DFT results

With r²SCAN+rVV10 with HSE06 band edges, we obtain for the tetragonal ZnSnP2(101)/orthorhombic RuAs2(001) interface a valence offset (film less substrate) of -0.13 eV and a conduction offset (film less substrate) of 0.59 eV. With r²SCAN+rVV10 with HSE06 band edges, we obtain for C2/m As2Te3(001) on Fm-3m Na2S(110) a valence offset (film less substrate) of 1.41 eV and a conduction offset (film less substrate) of -1.51 eV. With r²SCAN+rVV10 with HSE06 band edges, we obtain for the hexagonal CdSe(11-20)/orthorhombic Ca2SiO4(100) interface a valence offset (film less substrate) of 1.80 eV and a conduction offset (film less substrate) of -2.67 eV. With r²SCAN+rVV10 with HSE06 band edges, we obtain for the monoclinic Zn3Mo2O9(001)/tetragonal CaMoO4(001) interface a valence offset (film less substrate) of 1.11 eV and a conduction offset (film less substrate) of 0.69 eV. Calculations on Fm-3m Cs2ZrCl6(110) on Fd-3m La2Hf2O7(110) with r²SCAN+rVV10 with HSE06 band edges yield a valence offset (film less substrate) of -1.41 eV and a conduction offset (film less substrate) of -2.39 eV. With r²SCAN+rVV10 with dielectric-dependent hybrid r²SCAN band edges, we obtain for the cubic BeTe(110)/tetragonal Ga2AsP(100) [zincblende (110)] interface, fit 3 (remark: this method missed its lab check) a valence offset (film less substrate) of -0.21 eV and a conduction offset (film less substrate) of 0.67 eV. Calculations on the tetragonal BiOF(001)/orthorhombic Gd3GaO6(110) interface with r²SCAN+rVV10 with HSE06 band edges (remark: 4f levels left out) yield a valence offset (film less substrate) of -1.06 eV. With r²SCAN+rVV10 with HSE06 band edges, we obtain for Pbam Pb3O4(100) on Ia-3 Mg3P2(110) a valence offset (film less substrate) of -1.14 eV and a conduction offset (film less substrate) of -1.63 eV.